LaAu2Ge (P63/mmc) / r²SCAN / electrons per atom (filled shells, Ge 4s) 1.6 / band centre from the Fermi level (filled shells, Ge 4s) -8.10 eV / electrons per atom (filled shells, Ge 4p) 3.0 / band centre from the Fermi level (filled shells, Ge 4p) -2.73 eV
triclinic C₁₇H₂₁N (P1̄) / r2SCAN+rVV10 / electrons per atom (filled shells, C 2p) 2.9 / band centre from the valence band top (filled shells, C 2p) -5.06 eV / electrons per atom (filled shells, H 1s) 0.7 / band centre from the valence band top (filled shells, H 1s) -5.61 eV / electrons per atom (filled shells, N 2p) 3.4 / band centre from the valence band top (filled shells, N 2p) -3.77 eV
BaAg2MnV2O8 (P-3) / r2SCAN+U / electrons per atom (filled shells, Ag 4d) 9.9 / band centre from the valence band top (filled shells, Ag 4d) -2.09 eV / electrons per atom (filled shells, Ba 5p) 5.9 / band centre from the valence band top (filled shells, Ba 5p) -11.82 eV / electrons per atom (filled shells, Mn 3d) 5.1 / band centre from the valence band top (filled shells, Mn 3d) -2.20 eV
monoclinic V₅Mn₇O₁₆ (P2₁/c) / r2SCAN+U / electrons per atom (filled shells, Mn 3d) 5.1 / band centre from the valence band top (filled shells, Mn 3d) -3.62 eV / electrons per atom (filled shells, V 3d) 3.1 / band centre from the valence band top (filled shells, V 3d) -2.40 eV / electrons per atom (filled shells, O 2p) 5.1 / band centre from the valence band top (filled shells, O 2p) -4.55 eV
orthorhombic MgCaF₄ (Cmc2₁) / r²SCAN / electrons per atom (filled shells, F 2p) 5.8 / band centre from the valence band top (filled shells, F 2p) -1.27 eV
triclinic SbP₄O₁₂ (P1̄) / r²SCAN / electrons per atom (filled shells, O 2p) 4.9 / band centre from the valence band top (filled shells, O 2p) -3.97 eV
monoclinic ThPb₃Li₂Te₆ (C2/m) / r2SCAN+rVV10 / electrons per atom (filled shells, Te 5s) 1.7 / band centre from the valence band top (filled shells, Te 5s) -10.66 eV / electrons per atom (filled shells, Te 5p) 4.6 / band centre from the valence band top (filled shells, Te 5p) -2.06 eV
orthorhombic Ga₅NbTi₆ (Immm) / r²SCAN / electrons per atom (filled shells, Ga 4p) 2.4 / band centre from the Fermi level (filled shells, Ga 4p) -2.99 eV
tetragonal RuTa (P4/mmm) / r²SCAN / electrons per atom (filled shells, Ta 5d) 3.8 / band centre from the Fermi level (filled shells, Ta 5d) -3.47 eV / electrons per atom (filled shells, Ru 4d) 7.3 / band centre from the Fermi level (filled shells, Ru 4d) -3.43 eV
Au6ZnGe (I4/mmm) / r²SCAN / electrons per atom (filled shells, Au 5d) 9.7 / band centre from the Fermi level (filled shells, Au 5d) -4.50 eV / electrons per atom (filled shells, Zn 3d) 10 / band centre from the Fermi level (filled shells, Zn 3d) -7.64 eV / electrons per atom (filled shells, Ge 4s) 1.8 / band centre from the Fermi level (filled shells, Ge 4s) -7.91 eV
monoclinic NiTeSe₂ (P2₁) / r2SCAN+rVV10 / electrons per atom (filled shells, Se 4p) 4.5 / band centre from the valence band top (filled shells, Se 4p) -3.36 eV
rhombohedral V₂Nb₂EuO₁₁ (R3̄m) / r²SCAN / electrons per atom (filled shells, V 3d) 2.9 / band centre from the Fermi level (filled shells, V 3d) -5.90 eV / electrons per atom (filled shells, O 2p) 4.8 / band centre from the Fermi level (filled shells, O 2p) -5.06 eV
LaRhAl2 (Cmcm) / r²SCAN / electrons per atom (filled shells, Al 3p) 2.0 / band centre from the Fermi level (filled shells, Al 3p) -2.84 eV
tetragonal In₂IrRh (P4/mmm) / r²SCAN / electrons per atom (filled shells, Rh 4d) 8.5 / band centre from the Fermi level (filled shells, Rh 4d) -2.51 eV / electrons per atom (filled shells, Ir 5d) 8.2 / band centre from the Fermi level (filled shells, Ir 5d) -2.89 eV / electrons per atom (filled shells, In 5s) 0.9 / band centre from the Fermi level (filled shells, In 5s) -7.26 eV
tetragonal Al₂PtIrMn₂Ti₂ (P4̄m2) / r²SCAN / electrons per atom (filled shells, Pt 5d) 8.9 / band centre from the Fermi level (filled shells, Pt 5d) -4.63 eV / electrons per atom (filled shells, Al 3p) 2.6 / band centre from the Fermi level (filled shells, Al 3p) -3.86 eV
tetragonal Sn₄Ag₃RhSr₂ (P4̄m2) / r²SCAN / electrons per atom (filled shells, Rh 4d) 8.6 / band centre from the Fermi level (filled shells, Rh 4d) -2.08 eV / electrons per atom (filled shells, Ag 4d) 9.8 / band centre from the Fermi level (filled shells, Ag 4d) -5.39 eV / electrons per atom (filled shells, Sn 5s) 1.6 / band centre from the Fermi level (filled shells, Sn 5s) -7.48 eV
monoclinic CoZnP₂O₇ (P2₁/c) / r2SCAN+U / electrons per atom (filled shells, O 2p) 5.1 / band centre from the valence band top (filled shells, O 2p) -3.73 eV
monoclinic CeGeI₆ (C2/m) / r2SCAN+rVV10 / electrons per atom (filled shells, I 5p) 5.1 / band centre from the valence band top (filled shells, I 5p) -1.59 eV
triclinic Sn₂InTlCl₈ (P1̄) / r2SCAN+rVV10 / electrons per atom (filled shells, Sn 5s) 1.9 / band centre from the valence band top (filled shells, Sn 5s) -4.34 eV / electrons per atom (filled shells, Sn 5p) 1.3 / electrons per atom (filled shells, Cl 3p) 5.4 / band centre from the valence band top (filled shells, Cl 3p) -2.19 eV
monoclinic SnIn₂Zn₂ (P2/m) / r²SCAN / electrons per atom (filled shells, Zn 3d) 10 / band centre from the Fermi level (filled shells, Zn 3d) -7.79 eV / electrons per atom (filled shells, In 5s) 1.5 / band centre from the Fermi level (filled shells, In 5s) -4.67 eV / electrons per atom (filled shells, In 5p) 2.1 / band centre from the Fermi level (filled shells, In 5p) -3.64 eV
tetragonal Ga₂Rh₄NiFe (P4/mmm) / r²SCAN / electrons per atom (filled shells, Ga 4s) 1.2 / band centre from the Fermi level (filled shells, Ga 4s) -7.68 eV / electrons per atom (filled shells, Ga 4p) 2.3 / band centre from the Fermi level (filled shells, Ga 4p) -4.29 eV
monoclinic CuRhSb₆ (C2/m) / r2SCAN+rVV10 / electrons per atom (filled shells, Rh 4d) 8.4 / band centre from the Fermi level (filled shells, Rh 4d) -3.18 eV / electrons per atom (filled shells, Cu 3d) 9.7 / band centre from the Fermi level (filled shells, Cu 3d) -3.85 eV / electrons per atom (filled shells, Sb 5s) 1.7 / band centre from the Fermi level (filled shells, Sb 5s) -9.57 eV
triclinic C₁₈H₂₀CuN₆O₈ (P1̄) / r2SCAN+rVV10 / electrons per atom (filled shells, N 2p) 3.3 / band centre from the valence band top (filled shells, N 2p) -5.55 eV / electrons per atom (filled shells, H 1s) 0.6 / band centre from the valence band top (filled shells, H 1s) -7.01 eV
orthorhombic VNb₂Ti₂B₆ (Cmmm) / r²SCAN / electrons per atom (filled shells, B 2p) 2.6 / band centre from the Fermi level (filled shells, B 2p) -4.42 eV